Calculated properties

* K3CuCr2O8 (P-3m1): PET-OMat-S+D3(BJ) (machine-learned potential) unit cell volume 204.9 Å³, number of atoms in the cell 14
* MgCd3O4 (Pmmm): r2SCAN meta-GGA unit cell volume 97.88 Å³, number of formula units Z 1
* Mg5 S1 Te4 (R3m): DFT-LDA unit cell volume (hexagonal axes) 919.2 Å³, number of formula units Z 3
* beta-germanium(IV) nitride (P63/m): vdW-DF2 unit cell volume 188.2 Å³, number of atoms in the cell 14
* As1 Cd2 I1 (Pna21): r2SCAN meta-GGA unit cell volume 545.0 Å³, number of formula units Z 4, volume per atom 34.06 Å³
* GaSeBr (Pmn21): r2SCAN+rVV10 unit cell volume (6 atoms) 164.1 Å³
* Co1 Ni1 Si4 (R-3m): GGA-PBEsol unit cell volume (hexagonal axes, 36 atoms) 455.5 Å³
* Ba2 Bi1 S6 Ta1 (Fm-3m): GGA-PBEsol unit cell volume (Z = 4) 1042 Å³
* CsLiCdO2 (C2/m): HSE06 hybrid DFT unit cell volume (Z = 4) 344.0 Å³
* Ir1 La1 (P63/mmc): r2SCAN meta-GGA unit cell volume 100.3 Å³, number of formula units Z 2
* Ga2 In1 N3 (P3m1): SevenNet-0 (machine-learned potential) unit cell volume 78.80 Å³, number of formula units Z 1, volume per atom 13.13 Å³
* Mo1 S4 Zr1 (Cmmm): r2SCAN meta-GGA unit cell volume (12 atoms) 251.9 Å³, volume per atom 20.99 Å³
* ordered Mg0.5Hg0.5O (R-3m): r2SCAN meta-GGA unit cell volume (hexagonal axes) 159.9 Å³, number of atoms in the cell 12
* Be3 Cu1 S4 (P-43m): GAM unit cell volume (8 atoms) 126.6 Å³
* In1 O3 Sc1 (R-3): GGA-PBEsol unit cell volume (hexagonal axes) 391.9 Å³, number of atoms in the cell 30
* Al1 Ga1 Y6 Zn4 (C2/m): HSE06 hybrid DFT unit cell volume 555.2 Å³, number of formula units Z 2
* Mo1 W2 (Cmcm): r2SCAN meta-GGA unit cell volume (Z = 4) 189.8 Å³
* Cu3Au-type Pd3Sn: r2SCAN0 unit cell volume 62.92 Å³, number of atoms in the cell 4
* As7 Gd2 Mn12 (P-6): PBE+U unit cell volume 311.0 Å³, number of formula units Z 1, volume per atom 14.81 Å³
* Ag3 Al2 Au3 Ga1 Y3 (Imm2): HSE03 unit cell volume 473.9 Å³, number of formula units Z 2, volume per atom 19.74 Å³
* zirconium(IV) selenide (R-3m): HSE06+D3 unit cell volume (hexagonal axes, 9 atoms) 240.4 Å³
* B4 Ho1 Ru4 (I41/acd): r2SCAN meta-GGA unit cell volume 826.6 Å³, number of atoms in the cell 72
* CsLiCdSe2 (C2): r2SCAN meta-GGA unit cell volume (Z = 2) 288.3 Å³, volume per atom 28.83 Å³
* Ga3 Y5 (P63/mcm): GGA-PBE unit cell volume (Z = 2) 422.9 Å³, volume per atom 26.43 Å³
* Ge2 Si5 Sn7 (R3m): PET-OMAD-S (machine-learned potential) unit cell volume (hexagonal axes, Z = 3) 1145 Å³
* Bi1 Cl6 Cs2 (Fm-3m): r2SCAN+U unit cell volume 1181 Å³, number of formula units Z 4
* Zr3ScAu4 (I4mm): r2SCAN meta-GGA unit cell volume (Z = 2) 318.1 Å³, volume per atom 19.88 Å³
* Ge1 Mg2 Pb3 Se8 Sn2 (C2/m): HSE06 hybrid DFT unit cell volume 827.9 Å³, number of formula units Z 2
* YSeCl (Pmmn): HSE06+D3 unit cell volume (Z = 2) 175.3 Å³
* Mo2 Nb1 Re1 S8 (Imm2): PET-MAD-S 1.6+D3(BJ) (machine-learned potential) unit cell volume 433.7 Å³, number of atoms in the cell 24
* Ba3 Ca1 Fe2 Se9 (P3m1): HISS (remark: not the ground state) unit cell volume (15 atoms) 425.3 Å³
* Ba1 Pt1 (P63/mmc): PET-OMat-S (machine-learned potential) unit cell volume (4 atoms) 126.4 Å³